{"compound": "SrAl2Sb2", "space_group": "R-3m", "system": "T = 600 K", "method": "r2SCAN+rVV10", "50% thermal conductivity accumulation frequency at 100 nm grain size [1/cm]": 69, "90% thermal conductivity accumulation frequency at 100 nm grain size [1/cm]": 108}
{"compound": "alpha-Y2Si2O7", "system": "T = 300 K", "method": "r2SCAN meta-GGA", "50% thermal conductivity accumulation frequency at 100 nm grain size [1/cm]": 85, "90% thermal conductivity accumulation frequency at 100 nm grain size [1/cm]": 245}
{"compound": "SiNF", "space_group": "Pmn2_1", "system": "T = 300 K", "method": "r2SCAN+rVV10", "50% thermal conductivity accumulation frequency at 100 nm grain size [1/cm]": 340, "90% thermal conductivity accumulation frequency at 100 nm grain size [1/cm]": 558}
{"compound": "ZrVO4F", "space_group": "C2/m", "system": "T = 300 K", "method": "r2SCAN meta-GGA", "50% thermal conductivity accumulation frequency at 100 nm grain size [1/cm]": 97, "90% thermal conductivity accumulation frequency at 100 nm grain size [1/cm]": 373}
{"compound": "Ca3Te2Se", "space_group": "Immm", "system": "T = 300 K", "method": "r2SCAN+rVV10", "50% thermal conductivity accumulation frequency at 100 nm grain size [1/cm]": 68, "90% thermal conductivity accumulation frequency at 100 nm grain size [1/cm]": 108}
{"compound": "Cs4SiTe4", "space_group": "P-43n", "system": "at 300 K", "method": "r2SCAN+rVV10", "50% thermal conductivity accumulation frequency at 100 nm grain size [1/cm]": 16, "90% thermal conductivity accumulation frequency at 100 nm grain size [1/cm]": 35}
{"compound": "Mg5NiO6", "space_group": "C2/m", "system": "at 600 K", "method": "r2SCAN+U", "50% thermal conductivity accumulation frequency at 100 nm grain size [1/cm]": 167, "90% thermal conductivity accumulation frequency at 100 nm grain size [1/cm]": 430}
{"compound": "MgNiO2", "space_group": "R-3m", "system": "at 300 K", "method": "r2SCAN+U", "50% thermal conductivity accumulation frequency at 100 nm grain size [1/cm]": 182, "90% thermal conductivity accumulation frequency at 100 nm grain size [1/cm]": 387}
{"compound": "K3Au3As2", "space_group": "R-3m", "system": "T = 300 K", "method": "r2SCAN+rVV10", "50% thermal conductivity accumulation frequency at 100 nm grain size [1/cm]": 25, "90% thermal conductivity accumulation frequency at 100 nm grain size [1/cm]": 119}
{"compound": "Ac3O4I", "space_group": "P4/mmm", "system": "T = 300 K", "method": "r2SCAN meta-GGA", "50% thermal conductivity accumulation frequency at 100 nm grain size [1/cm]": 68, "90% thermal conductivity accumulation frequency at 100 nm grain size [1/cm]": 299}
{"compound": "CuGaSeS", "space_group": "I2_12_12_1", "system": "T = 600 K", "method": "r2SCAN meta-GGA", "50% thermal conductivity accumulation frequency at 100 nm grain size [1/cm]": 46, "90% thermal conductivity accumulation frequency at 100 nm grain size [1/cm]": 87}
{"compound": "ZrRhBi", "space_group": "F-43m", "system": "T = 600 K", "method": "r2SCAN meta-GGA", "50% thermal conductivity accumulation frequency at 100 nm grain size [1/cm]": 65, "90% thermal conductivity accumulation frequency at 100 nm grain size [1/cm]": 114}